Calculated properties

Q: What does DFT (r2SCAN) give for the (100) surface of Sr4Ir6O19 (I23) (ending in 2 O over IrO2)?
A: The WF is 5.1 eV.

Q: What does DFT (r2SCAN) give for a (10-11)-oriented surface of InSnO2 (R-3m, no. 166)?
A: The WF is 4.4 eV.

Q: What does DFT (r2SCAN) give for a (10-10)-oriented surface of Ti2VMoC4 (P6_3/mmc, no. 194)?
A: The WF is 3.9 eV.

Q: What does DFT (r2SCAN) give for the (100) surface of Sr3CaIr2O9 (P21/c) (ending in Ca over O and Sr)?
A: The WF is 1.9 eV.

Q: What does DFT (r2SCAN) give for the (100) surface of V5S4 (I4/m) (ending in S over V)?
A: The WF is 3.8 eV.

Task: estimate the rMS-RPBEl result for a sheet of GeSeTe (P3m1) (2 layers) (remark: doubtful).
Answer: WF 5.1 eV

Task: estimate the DFT (r2SCAN) result for a (010)-oriented surface of Ti5C4N (Immm, no. 71) (terminated by Ti5C4N over Ti5C4N).
Answer: WF 4.0 eV

Task: estimate the DFT (PBEsol) result for a (310)-oriented surface of Ta4W (I4/m, no. 87).
Answer: WF 4.8 eV

Task: estimate the mTASK result for a (11-20)-oriented surface of delta-Al3Ni2 (8.0 Å thick film) (remark: doubtful).
Answer: WF 4.5 eV

Q: What does DFT (r2SCAN) give for a (110)-oriented surface of Cu3Au-type Pt3Sn (terminated by half a plane of PtSn over 2 Pt)?
A: The WF is 4.9 eV.

Task: estimate the DFT (r2SCAN) result for a (001)-oriented surface of Ni5As5Te3 (C2/m, no. 12) (non-spin-polarized).
Answer: WF 4.6 eV

Task: estimate the DFT (r2SCAN) result for a (010)-oriented surface of ThRh (Cmcm, no. 63).
Answer: WF 2.9 eV

Q: What does DFT (r2SCAN) give for a (100)-oriented surface of Pt2ZrIn (Fm-3m, no. 225) (terminated by half a plane of Pt over ZrIn)?
A: The WF is 4.5 eV.

Q: What does PBEsol+D3(BJ) give for the (0001) surface of MgCu2Zn4 (R-3m) (18.5 Å film)?
A: The WF is 4.0 eV.

Q: What does DFT (r2SCAN) give for a (201)-oriented surface of NbSn (P2_13, no. 198)?
A: The WF is 4.3 eV.

Task: estimate the DFT (r2SCAN) result for the (0001) surface of Pu2O3 (P-3m1) (11.7 Å film) (remark: doubtful).
Answer: WF 3.0 eV